{"formula": "barium nickel germanide (BaNi2Ge2)", "sg": "Fmmm", "xc": "PET-OMat-S (machine-learned potential)", "cell volume V [Å³]": 411.0, "number of atoms in the cell": 20}
{"formula": "intermetallic La4Ru", "sg": "I41/amd", "xc": "r²SCAN+rVV10", "conventional cell volume [Å³]": 674.6, "number of atoms in the cell": 20}
{"formula": "sodium bismuth copper chloride (NaBiCu2Cl6)", "sg": "R-3", "xc": "r²SCAN+rVV10", "unit-cell volume (hexagonal axes) [Å³]": 726.6, "number of atoms in the cell": 30, "volume per atom [Å³]": 24.22}
{"formula": "niobium nitride (NbN)", "sg": "I41md", "xc": "DFT (r2SCAN)", "cell volume [Å³]": 86.96, "number of formula units Z": 4, "volume per atom [Å³]": 10.87}
{"formula": "trirutile-type MnO6Sb2", "xc": "PBE+U", "conventional cell volume [Å³]": 220.3, "number of atoms in the cell": 18}
{"formula": "intermetallic TaIr2", "sg": "Fd-3m", "xc": "DFT (r2SCAN)", "unit-cell volume (Z = 8) [Å³]": 382.4}
{"formula": "lutetium scandium aluminum nitride (LuSc2AlN4)", "sg": "I-4m2", "xc": "AM05", "cell volume V (Z = 2) [Å³]": 178.0}
{"formula": "intermetallic V3Ir4Zn", "sg": "P4/mmm", "xc": "DFT (r2SCAN)", "unit cell volume (8 atoms) [Å³]": 110.0}
{"formula": "chromium fluoride (CrF4)", "sg": "I41md", "xc": "r²SCAN+U", "volume of the conventional unit cell [Å³]": 239.0, "number of atoms in the cell": 20}
{"formula": "C17H12Cl2N2O2S2", "sg": "P-1", "xc": "r²SCAN+rVV10", "unit cell volume [Å³]": 829.5, "number of atoms in the cell": 74}
{"formula": "CSi3", "sg": "P-4m2", "xc": "DFT (PBEsol)", "volume of the conventional unit cell (Z = 1) [Å³]": 58.19, "volume per atom [Å³]": 14.55}
{"formula": "ZnGeAs2", "sg": "P-4m2", "xc": "PBE+D3(BJ)", "unit cell volume [Å³]": 91.28, "number of formula units Z": 1, "volume per atom [Å³]": 22.82}
{"formula": "CaAl2Si2-type As2BaMg2", "xc": "DFT (PBE)", "volume of the unit cell [Å³]": 136.9, "number of formula units Z": 1}
{"formula": "gamma-H2Mg", "sg": "Pbcn", "xc": "r²SCANh", "conventional cell volume (Z = 4) [Å³]": 118.1}
{"formula": "thallium yttrium sulfide (TlYS2)", "sg": "R3m", "xc": "hybrid DFT (HSE06)", "conventional cell volume (hexagonal axes, Z = 3) [Å³]": 316.5, "volume per atom [Å³]": 26.38}
{"formula": "BiCaMg2N", "sg": "P4/mmm", "xc": "DFT (r2SCAN)", "conventional cell volume [Å³]": 95.79, "number of atoms in the cell": 5}
{"formula": "tungsten molybdenum nitride (WMoN)", "sg": "Imma", "xc": "MACE-MPA-0 (machine-learned potential)", "cell volume (Z = 4) [Å³]": 146.6}
{"formula": "palladium gallium phosphide (Pd6Ga2P)", "sg": "P-62m", "xc": "BEEF-vdW", "unit cell volume [Å³]": 137.2, "number of atoms in the cell": 9}
{"formula": "Cs2Li2Hg3S5", "sg": "Cm", "xc": "r²SCAN+rVV10", "unit-cell volume [Å³]": 626.4, "number of atoms in the cell": 24}
{"formula": "macedonite (O3PbTi)", "xc": "PW91+SOC", "remark": "doubtful: it relaxed to a cell whose proportions differ from the given one's by over 8%", "unit cell volume (5 atoms) [Å³]": 70.04}
{"formula": "PdCu4", "sg": "I4/m", "xc": "MS-B86bl", "volume of the unit cell (Z = 2) [Å³]": 121.5}
{"formula": "RbIBrF", "sg": "R3m", "xc": "r²SCAN+rVV10", "unit cell volume (hexagonal axes) [Å³]": 430.2, "number of formula units Z": 3, "volume per atom [Å³]": 35.85}
{"formula": "magnesium titanium nitride (MgTiN2)", "sg": "R-3m", "xc": "HSEsol", "cell volume (hexagonal axes, Z = 3) [Å³]": 114.1, "volume per atom [Å³]": 9.510}
{"formula": "magnesium cadmium zinc oxide (Mg2CdZnO4)", "sg": "C2", "xc": "MACE-MPA-0 (machine-learned potential)", "unit cell volume [Å³]": 517.0, "number of formula units Z": 6}
{"formula": "ilmenite-type GeMgO3", "xc": "r²SCAN+rVV10", "volume of the unit cell (hexagonal axes, Z = 6) [Å³]": 288.8}
{"formula": "Ca2MgAl2", "sg": "Immm", "xc": "DFT (r2SCAN)", "cell volume (10 atoms) [Å³]": 267.2}
{"formula": "C2CuN3", "sg": "Cmcm", "xc": "MACE-MPA-0+D3(BJ) (machine-learned potential)", "remark": "doubtful: it relaxed to a cell whose proportions differ from the given one's by over 8%", "volume of the unit cell (24 atoms) [Å³]": 307.0}
{"formula": "intermetallic Zr6Rh5Pd", "sg": "Immm", "xc": "DFT (r2SCAN)", "unit cell volume (Z = 2) [Å³]": 428.2, "volume per atom [Å³]": 17.84}
{"formula": "titanium vanadium oxide (TiVO3)", "sg": "R3c", "xc": "DFT (r2SCAN)", "unit-cell volume (hexagonal axes, Z = 6) [Å³]": 306.6}
{"formula": "BaNi2Sn2O7", "sg": "I4/mmm", "xc": "r²SCAN+U", "cell volume V [Å³]": 292.6, "number of formula units Z": 2}
{"formula": "niobium vanadium oxide (NbVO4)", "sg": "Pmc21", "xc": "SevenNet-l3i5 (machine-learned potential)", "unit cell volume (Z = 2) [Å³]": 155.2}
{"formula": "V6CrRu5", "sg": "Immm", "xc": "hybrid DFT (HSE06)", "cell volume V (24 atoms) [Å³]": 309.1}